DFT results

potassium trichloride in Pbca, no. 61 was studied in r2SCAN+rVV10, where its total magnetic moment per atom equals 0.00 Bohr magnetons per atom.